Computed values

SrLa2Sc2O7 (I4/mmm) by r2SCAN -> cell volume V 341.3 Å³, number of atoms in the cell 24
tetragonal SiS2 (I-42d) by MS1 -> cell volume V (Z = 4) 276.1 Å³